Calculations on Rh substituting for Ta in KTaO3 (Pm-3m) (1 in 8) with optB86b-vdW yield a M<sub>tot</sub> per cell of 1.999 Bohr magnetons and a largest atomic spin magnetic moment of 0.896 Bohr magnetons.
Calculations on Ga1 Zn2 (I4/mmm, no. 139) with r²SCAN (remark: elastically unstable) yield a C11 of 60.5 GPa, a C12 of 79.8 GPa, a C13 of 37.3 GPa, a C33 of 287 GPa, a C44 of 48.5 GPa and a C66 of 13.4 GPa.
With r²SCAN, we obtain for B4 Sc1 Ti1 (Immm, no. 71) a ΔE<sub>f</sub> of -0.99 eV atom⁻¹.
With r²SCAN with HSE06 band edges, we obtain for an Ag-site vacancy in Ag3 Bi1 Cd2 O6 (C2/m, no. 12) (4g site (0, 0.35, 0), chemical potentials set by the decomposition products) (remark: further charges may be stable) a defect formation energy of the -1 charge state for E<sub>F</sub> at the valence band edge of 2.29 eV.
Calculations on Hf1 Ir1 Pt1 Zn1 (I-4m2, no. 119) with r²SCAN yield a L* of 77, a redness (a*) of 2, a b* of 2 and a C* value in CIELAB color space of 3.
With r²SCAN+rVV10, we obtain for a self-trapped hole in Cd3 S2 Te1 (Fdd2, no. 43) (remark: no self-trapped carrier was found) a self-trapping energy of 0.00 eV.
With r²SCAN+rVV10, we obtain for La5 Se8 Sr1 (I-4, no. 82) an average Sr Bader charge of 1.48 e, an average La Bader charge of 1.77 e and an average Se Bader charge of -1.29 e.
Calculations on Ca1 La2 O6 Ti1 (P2<sub>1</sub>/c, no. 14) with r²SCAN + SOC yield a r2SCAN E<sub>g</sub> w/ SOC of 3.70 eV.
With r²SCAN+U, we obtain for F2 Mg1 Mn2 O8 P2 (P-1, no. 2) a valence-band separation E<sub>v1</sub> − E<sub>v2</sub> within the VBM spin channel of 0.06 eV.
Calculations on ScNbNi2Sn2 (R3m) (at 600 K) with r²SCAN yield a phononic part of the thermal conductivity of 5.7 W m⁻¹ K⁻¹, an isotopically pure lattice thermal conductivity of 5.8 W m⁻¹ K⁻¹, a phonon thermal conductivity κ<sub>ph</sub> in grains of size 100 nm of 4.1 W m⁻¹ K⁻¹, a lattice thermal diffusivity of 2.6 mm²/s, a C<sub>V</sub> of 2.23 MJ/(m³ K) and a heat-capacity-weighted anharmonic linewidth-to-frequency ratio in percent of 1.3.
Calculations on Ga1 In2 (I4/mcm, no. 140) with r²SCAN with the coupling to phonons yield an electronic heat capacity coefficient calculated with r2SCAN, after any correction for spin-orbit interaction of 6.80 mJ/(mol K²).
Calculations on Ge1 Se1 Te3 Zr1 (Cmc2<sub>1</sub>, no. 36) with r²SCAN+rVV10 and r²SCAN yield an α<sub>e</sub> of 0.332, a stabilisation energy of the electron polaron of 6.3 meV, an electron effective mass including polaronic renormalisation of 0.50 m0, a hole Fröhlich coupling constant of 0.366, a polaronic binding energy of a hole of 7.0 meV and a hole polaron effective mass of 0.56 m0.
With r²SCAN+rVV10 with HSE06 band edges, we obtain for O on S's site in galena (PbS) (Fm-3m) (in the growth that favours it most) a ΔH<sub>f</sub> (E<sub>F</sub> = E<sub>VBM</sub> + E<sub>g</sub>/2) of 0.73 eV.
Calculations on N4 Sc2 Sn1 Zn1 (Pm, no. 6) with MACE-MPA-0+D3(BJ) (machine-learned potential) yield a volume per atom of 13.8 Å3/atom.
Calculations on Zr2Al3C4 (P63/mmc) with r²SCAN yield a DOS at the Fermi level of 0.10 per eV per atom.
With HSE06 + SOC, we obtain for electrons in Ag2 Al1 In1 Te4 (I-4, no. 82) a maximum PF/τ at 300 K of 2.9 ×10¹⁰ W/(m K² s), a maximum PF/τ at 600 K of 9.6 ×10¹⁰ W/(m K² s) and a maximum PF/τ at 900 K of 18 ×10¹⁰ W/(m K² s).